When CdI2-type silicon(IV) sulfide (+0.75% uniaxial strain along [11-20]) is calculated with N12, the calculated bandgap energy is 1.52 eV.
When O2 Sb1 Y2 (#139) is calculated with DFT (r2SCAN), the K0 is 80 GPa.
We ran r²SCAN+U on Cs2 La1 O12 Pu3 (#12) and found that its absolute value of eQV_zz/h at the lanthanum nucleus is 79.7 MHz and its La NQR frequency ν_NQR (highest line) is 16.5 MHz.
We ran DFT (LDA) on As2 Cu1 Ga3 Se2 (#115) and found that its C44 is 47.35 GPa, its Hill-averaged Poisson ratio is 0.294, its speed of sound (longitudinal, polycrystalline) is 4.729 km s⁻¹, its polycrystalline shear wave velocity is 2.553 km s⁻¹ and its Debye temperature ΘD from the average sound velocity is 304.1 K.
When BaPd6In12 (R-3m) is calculated with DFT (r2SCAN), the calculated bandgap energy is 0.00 eV.
We ran DFT (r2SCAN) on Ga1 La2 Sn2 (#12) and found that its stiffness coefficient c44 is 61.4 GPa, its stiffness coefficient c55 is 22.6 GPa, its stiffness coefficient c66 is 26.4 GPa, its stiffness coefficient c15 is -13.8 GPa, its stiffness coefficient c25 is 4.9 GPa and its stiffness coefficient c35 is -11.7 GPa.
We ran r²SCAN + spin-orbit coupling on Ba1 F6 Ga1 In1 (#156) and found that its valence-band spin splitting is 2 meV and its conduction-electron spin splitting is 0.00 meV.
When As1 Gd1 Te1 (#62) is calculated with r²SCAN+rVV10, the K0 is 70 GPa.
We ran r²SCAN + spin-orbit coupling on Mg3N2 (trimagnesium dinitride) (#167) and found that its valence-band spin splitting is 0.00 meV, its spin-splitting coefficient αVB is 0.00 eV Å, its conduction-electron spin splitting is 0.00 meV and its spin-splitting parameter α of the conduction band is 0.00 eV Å.
We ran r²SCAN+U on MnPdTeO6 (P-31c) and found that its minimum Te–O interatomic distance is 1.94 Å, its minimum Pd–O interatomic distance is 2.00 Å and its minimum Mn–O interatomic distance is 2.20 Å.
We ran DFT (r2SCAN) on Au1 F6 Pt1 (#2) and found that its me* (12° from [111]) is 8.6 m_0, its electron effective mass m* along a direction tilted 17° from the reciprocal axis b* is 13 m_0 and its me* (11° from [11−1]) is 32 m_0.
When CsTl3Cl6 (P21/c) is calculated with r²SCAN+rVV10, the E_hull is 44 meV per atom, the cohesion energy is 2.92 eV/atom, the theoretical density is 4.98 g/cm3 and the formation energy E_f calculated with spin–orbit coupling (SOC) is -1.305 eV/atom.
When Al on Zr's site in 1T-ZrS2 (P-3m1) (in the growth that favours it most) is calculated with r²SCAN+rVV10 with HSE06 band edges (remark: further charges may be stable), the defect formation energy E^f for a mid-gap Fermi level is 1.06 eV.
When C4H10O6Zn (C2/c) is calculated with r²SCAN+rVV10, the bulk-to-shear modulus ratio is 2.29, the longitudinal elastic wave velocity (vl) is 3.84 km s⁻¹, the transverse elastic wave velocity vt is 2.02 km s⁻¹, the mean sound velocity vm is 2.26 km s⁻¹, the Debye temperature (ΘD) is 328 K and the amorphous limit of the lattice thermal conductivity is 1.0 W m⁻¹ K⁻¹.
When C16H16FN3O4 (#2) is calculated with r²SCAN+rVV10, the mean Bader charge on carbon atoms is 0.40 e, the mean Bader charge on hydrogen atoms is 0.18 e, the mean Bader charge on oxygen atoms is -1.18 e, the mean Bader charge on nitrogen atoms is -1.30 e and the mean Bader charge on fluorine atoms is -0.69 e.
When Ba2 O9 Sr1 Ti3 (#156) is calculated with DFT (r2SCAN) (remark: doubtful), the direction-averaged hole mass mh (harmonic mean) is 1.176 m_0.